Calculated properties

Calculations on La2Si2O7 (space group C2/m, monoclinic) with HSE06 yield a calculated band gap of 6.3 eV.
With r2SCAN, we obtain for Ca2Co5Ge4 (space group Fmmm) a magnetization M of 0.0 μB per atom.
When unstrained ZnO (P63mc) is measured, the band gap is 3.2 eV (300 K). With mTASK, we obtain for wurtzite ZnO (sheared by +1.5% between the [1-100] and [11-20] axes) a calculated band gap of 2.1 eV.
With r2SCAN, we obtain for Ag3Sn (space group Imm2) a ratio of absorption cross-section to particle volume for a small sphere suspended in water at wavelengths of 400 to 700 nm of 16 μm²/μm³ and a ratio of absorption cross-section to particle volume for a small sphere suspended in water at wavelengths of 700 to 1350 nm of 3.1 μm²/μm³.